Calculated properties

Tl<sub>3</sub>ScO<sub>3</sub> (space group C2/m, monoclinic) was studied in r2SCAN meta-GGA, where its total spin moment equals 0.00 μB per formula unit.